DFT results

## BaAg4As3 (P4/mmm)
r2SCAN results
states at the Fermi level: 0.27 per eV per atom

## CdYbGe (P-62m)
r2SCAN results
states at the Fermi level: 0.15 per eV per atom

## ScPd2F8 (C2/m)
r2SCAN results
states at the Fermi level: 0.10 per eV per atom

## Pd5Na3F12 (C2/m)
r2SCAN results
states at the Fermi level: 0.091 per eV per atom

## MgRh2Ga (P4/mmm)
r2SCAN results
states at the Fermi level: 0.27 per eV per atom

## Ga2Zn3Y (C2/m)
r2SCAN results
states at the Fermi level: 0.20 per eV per atom

## Al13La4 (C2/m)
r2SCAN results
states at the Fermi level: 0.30 per eV per atom

## RuFeCaGe2 (I-4m2)
r2SCAN results
states at the Fermi level: 0.38 per eV per atom

## MnCuKSe3 (P21/m)
r2SCAN results
states at the Fermi level: 0.39 per eV per atom

## Sn3AuBa (I4mm)
r2SCAN results
states at the Fermi level: 0.23 per eV per atom

## PdPtZn (Cmmm)
r2SCAN results
states at the Fermi level: 0.41 per eV per atom

## Bi2Se (P-3m1)
r2SCAN+rVV10 results
states at the Fermi level: 0.47 per eV per atom

## Pt2Ni5Co (C2/m)
r2SCAN results
states at the Fermi level: 1.00 per eV per atom

## Y3Pt4Si4 (Immm)
r2SCAN results
states at the Fermi level: 0.31 per eV per atom

## In2Mg5Ba (Immm)
r2SCAN results
states at the Fermi level: 0.36 per eV per atom

## Hf2Mn2In (Cmmm)
r2SCAN results
states at the Fermi level: 0.69 per eV per atom

## FeZr2Hf6 (P-62m)
r2SCAN results
states at the Fermi level: 1.14 per eV per atom

## Bi2RuTi4 (I4/mcm)
r2SCAN results
states at the Fermi level: 0.47 per eV per atom

## Ga2Zn3Cu6 (C2/m)
r2SCAN results
states at the Fermi level: 0.20 per eV per atom

## Cr4MgCu3O12 (Im-3)
r2SCAN+U results
states at the Fermi level: 0.51 per eV per atom

## AmScCsSe5 (Cmcm)
r2SCAN+rVV10 results
states at the Fermi level: 0.33 per eV per atom

## Bi2La3S (P-3m1)
r2SCAN+rVV10 results
states at the Fermi level: 0.38 per eV per atom

## Gd2CuZnAs2O2 (P-4m2)
r2SCAN results
states at the Fermi level: 0.17 per eV per atom

## InCu5Ba (I-4m2)
r2SCAN results
states at the Fermi level: 0.32 per eV per atom

## ordered Fe7Ga0.5Al0.5 (Cmmm)
r2SCAN results
states at the Fermi level: 0.54 per eV per atom

## In3La4Si (Pmm2)
r2SCAN results
states at the Fermi level: 0.51 per eV per atom

## Co2CeSi2 (I4/mmm)
r2SCAN results
states at the Fermi level: 0.87 per eV per atom

## Al8IrRh2 (Cm)
r2SCAN results
states at the Fermi level: 0.30 per eV per atom

## La5Mg4Ag4 (I4/m)
r2SCAN results
states at the Fermi level: 1.01 per eV per atom

## RhNi2Ca2 (Immm)
r2SCAN results
states at the Fermi level: 0.42 per eV per atom

## Zr4HfSc3 (Pmn21)
r2SCAN results
states at the Fermi level: 1.07 per eV per atom

## Rh2MoV (Cmmm)
r2SCAN results
states at the Fermi level: 0.80 per eV per atom